CsYMgSe3 (space group Cmcm)
functional: DFT (r2SCAN)
total magnetic moment: 0.00 μB per formula unit

CaMnCl5 (space group C2/c)
functional: DFT-PBEsol
remark: another spin order may be lower
net magnetisation per formula unit: 4.00 Bohr magnetons

Ta2O3I4 (space group C2/m)
functional: r2SCAN+D4
net magnetisation per formula unit: 0.00 Bohr magnetons

TaVCo (space group Amm2)
functional: DFT-PBE
net moment per formula unit: 0.00 μB

TbDyO2Cl2 (space group Pmma)
functional: DFT-PBE
remark: 4f moments left out
total magnetic moment: 0.00 μB per formula unit

LiSc4Se5 (space group I4/m)
functional: r2SCAN+rVV10
magnetic moment per formula unit: 0.00 μB

Gd2Ni2O5 (space group P4/mmm)
functional: r2SCAN+U
net magnetic moment: 0.00 μB per formula unit

CoLa2C2 (space group I4/mmm)
functional: AM05
magnetic moment: 0.00 μB per formula unit

Y2O2Se (space group P-3m1)
functional: DFT (r2SCAN)
net moment per formula unit: 0.00 μB

CrNb3N4 (space group Pm-3m)
functional: DFT-PBE
magnetic moment: 2.26 μB per formula unit

L10 NiPd (space group P4/mmm)
functional: HISS
remark: doubtful: it relaxed to a cell whose proportions differ from the given one's by over 8%
total spin moment per formula unit: 1.64 μB

CoPd (space group P-6m2)
functional: DFT-PBE
net magnetic moment: 2.25 μB per formula unit

VMoSSe3 (space group P3m1)
functional: r2SCAN+rVV10
remark: another spin order may be lower
magnetic moment: 0.98 μB/formula unit

Ta3Al2C (space group P4132)
functional: DFT (r2SCAN)
total spin moment: 0.00 μB per formula unit

Li2TiWO6 (space group R3)
functional: DFT (r2SCAN)
net moment per formula unit: 0.00 μB

1T-MoTe2
functional: vdW-DF-cx
magnetic moment: 0.00 μB per formula unit

NiO2 (space group R-3m)
functional: r2SCAN+U
magnetic moment: 0.00 μB/formula unit

GdO (space group R-3m)
functional: r2SCAN+rVV10
total spin moment: 0.00 μB/formula unit

Zn5O8H8Br6 (space group P-1)
functional: r2SCAN+rVV10
total spin moment per formula unit: 0.00 μB

BaGeO3 (space group P212121)
functional: DFT (r2SCAN)
magnetic moment: 0.00 μB per formula unit

KCu2Sb4 (space group Fddd)
functional: r2SCAN+rVV10
magnetic moment: 0.00 μB per formula unit

AcAlN2 (space group P3121)
functional: r2SCAN+rVV10
magnetic moment: 0.00 μB/formula unit

Sn4O(PO4)2 (space group I-42d)
functional: r2SCAN+rVV10
magnetic moment: 0.00 μB/formula unit

K2Te3 (space group Imma)
functional: r2SCAN+rVV10
magnetic moment: 0.00 μB per formula unit